At the PBEsol level, Y2MnFe3Al4C2 (Fmmm, orthorhombic) shows a unit cell volume (Z = 4) of 645.1 Å³ and a volume per atom of 13.44 Å³.
At the HSE12s level, BaMg2In2 (I4/mmm, tetragonal) shows a unit cell volume (Z = 2) of 302.2 Å³.
According to PBEsol, Ta4Cu5 (I4/mmm) has a volume of the unit cell (18 atoms) of 259.8 Å³.
According to SCAN+rVV10, ZrAlSe (P4/nmm, tetragonal) has a volume of the unit cell of 118.1 Å³ and a number of formula units Z of 2.
At the SevenNet-l3i5+D3(BJ) (machine-learned potential) level, LiMgN (P42/mmc, tetragonal) shows a volume of the unit cell of 60.06 Å³, a number of formula units Z of 2 and a volume per atom of 10.01 Å³.
According to PET-OMAD-S+D3(BJ) (machine-learned potential), Al2Se5 (C2/m) has a volume of the conventional unit cell (Z = 2) of 314.7 Å³ and a volume per atom of 22.48 Å³.
According to r2SCAN, Y3Rh2Ge (Pnma, orthorhombic) has a cell volume of 526.6 Å³ and a number of atoms in the cell of 24.
At the r2SCAN level, Cs2CaSnO4 (Pnma, orthorhombic) shows a cell volume (32 atoms) of 697.6 Å³.
At the r2SCAN level, Mg2HgZnTe4 (Pm, monoclinic) shows a unit cell volume of 262.3 Å³ and a number of atoms in the cell of 8.
At the r2SCAN+rVV10 level, RbKSe2 (P-62m) shows a cell volume of 433.1 Å³ and a number of atoms in the cell of 12.
According to MACE-MPA-0+D3(BJ) (machine-learned potential), C5H8NO3PSe (P21/c) has a unit cell volume of 885.0 Å³ and a number of formula units Z of 4.
According to SevenNet-0 (machine-learned potential), Cs2NaNbOH5 (I4mm) has a cell volume (Z = 2) of 406.0 Å³.
At the r2SCAN level, CsLiZrF6 (P312, trigonal) shows a conventional cell volume of 167.8 Å³ and a number of formula units Z of 1.
At the r2SCAN level, IrGe2 (Pnnm, orthorhombic) shows a volume of the conventional unit cell of 102.8 Å³, a number of atoms in the cell of 6 and a volume per atom of 17.14 Å³.
According to PET-MAD-S 1.6+D3(BJ) (machine-learned potential), SbP (P21) (remark: doubtful: it relaxed to a cell whose proportions differ from the given one's by over 8%) has a cell volume of 98.93 Å³ and a number of atoms in the cell of 4.
At the PET-OMat-S (machine-learned potential) level, TiVGe (P4/nmm, tetragonal) shows a cell volume V of 91.31 Å³ and a number of atoms in the cell of 6.
At the PBEsol level, Ru4HfZrSi4 (P4/mmm) shows a cell volume of 152.3 Å³ and a number of atoms in the cell of 10.
According to PET-OMAD-S (machine-learned potential), SnSi3CGe3 (Amm2) has a unit-cell volume of 295.4 Å³ and a number of formula units Z of 2.
According to PET-OMat-S (machine-learned potential), NiTaNbMo3 (Cmm2, orthorhombic) has a unit-cell volume (Z = 2) of 188.9 Å³.
According to PBE+D3(BJ), B4N3Sb (Imm2, orthorhombic) has a volume of the unit cell of 214.5 Å³, a number of atoms in the cell of 16 and a volume per atom of 13.40 Å³.
At the PET-OMAD-S (machine-learned potential) level, AlZrZn2 (Amm2) shows a unit cell volume (8 atoms) of 132.1 Å³ and a volume per atom of 16.51 Å³.
At the MACE-MPA-0 (machine-learned potential) level, Mn2ZnHgSb4 (P-3m1) (remark: not the ground state) shows a unit cell volume of 374.9 Å³ and a number of formula units Z of 2.
At the EAM (force field) level, Ag2Al (Cm, monoclinic) shows a volume of the unit cell of 203.1 Å³ and a number of formula units Z of 4.
At the r2SCAN level, ThPd (Pnma) shows a cell volume (Z = 4) of 195.3 Å³.